Simulation summary

| Compound | Space group | Method | Total magnetic moment [μB/formula unit] |
|---|---|---|---|
| CoO | Cmc2$_{1}$ | PBE | 0.00 |